Simulation summary

Within DFT-r2SCAN, BaTaVO6 in P3 (remark: signs depend on the cell's orientation) is found to have a Pockels coefficient r51 of 4.24 pm/V, a Pockels coefficient r22 of 2.99 pm/V, a Pockels coefficient r11 of -2.98 pm/V, a Pockels coefficient r13 of 1.89 pm/V, a Pockels coefficient r33 of 0.67 pm/V and a Pockels coefficient r41 of -0.03 pm/V.
Within DFT-r2SCAN, MgCd2O3 in Cmc21 (remark: signs depend on the cell's orientation) is found to have a Pockels coefficient r33 of 4.48 pm/V, a Pockels coefficient r13 of -2.08 pm/V, a Pockels coefficient r51 of -1.57 pm/V, a Pockels coefficient r23 of -1.36 pm/V and a Pockels coefficient r42 of -1.04 pm/V.
Within r2SCAN and r2SCAN+rVV10, KAg2SbS4 in I-42m (remark: signs depend on the cell's orientation) is found to have a Pockels coefficient r41 of 5.83 pm/V and a Pockels coefficient r63 of 4.10 pm/V.
Within DFT-r2SCAN, CuAl3Se5 in P1 (remark: signs depend on the cell's orientation) is found to have a Pockels coefficient r42 of 0.41 pm/V, a Pockels coefficient r51 of -0.37 pm/V, a Pockels coefficient r32 of -0.30 pm/V, a Pockels coefficient r43 of -0.29 pm/V, a Pockels coefficient r11 of 0.21 pm/V and a Pockels coefficient r33 of -0.09 pm/V.